With r2SCAN+rVV10, we obtain for OsOCl3 (No. 136) an energy above hull of 0.0 meV/atom, a cohesive energy of 3.89 eV/atom, a density of 5.03 g/cm³ and a formation energy with spin-orbit coupling of -0.827 eV/atom.

Calculations on ZnO(000-1) with a LaH2 overlayer with r2SCAN with HSE06 band edges (remark: this method failed its lab check) yield an electron barrier of -0.48 eV and a hole barrier of 2.98 eV.